{"compound": "Mg2Pd2Zn3", "space_group": "C2/m, monoclinic", "method": "r2SCAN meta-GGA", "unit cell volume [Å³]": 212.5, "number of atoms in the cell": 14, "volume per atom [Å³]": 15.18}
{"compound": "Fe2Pd3Au3", "space_group": "Pmmm, orthorhombic", "method": "r2SCAN meta-GGA", "cell volume V [Å³]": 123.0, "number of formula units Z": 1}
{"compound": "PoTe2O6", "space_group": "P21/c", "method": "r2SCAN+D4", "cell volume (Z = 2) [Å³]": 247.7, "volume per atom [Å³]": 13.76}
{"compound": "PdPtGe", "space_group": "Amm2, orthorhombic", "method": "PET-MAD-S 1.6 (machine-learned potential)", "unit cell volume [Å³]": 275.9, "number of atoms in the cell": 18}
{"compound": "zircon-type ScVO4", "space_group": "I41/amd, tetragonal", "method": "r2SCAN meta-GGA", "cell volume V (24 atoms) [Å³]": 281.3, "volume per atom [Å³]": 11.72}
{"compound": "In2Ga2SSe3", "space_group": "R3m, rhombohedral", "method": "DFT-LDA", "cell volume V (hexagonal axes) [Å³]": 600.3, "number of formula units Z": 3}
{"compound": "Sr3GeO", "space_group": "Imma, orthorhombic", "method": "B1WC", "volume of the conventional unit cell [Å³]": 500.4, "number of atoms in the cell": 20}
{"compound": "InGa2N3", "space_group": "C222", "method": "PET-OMat-S+D3(BJ) (machine-learned potential)", "cell volume V [Å³]": 307.8, "number of formula units Z": 4}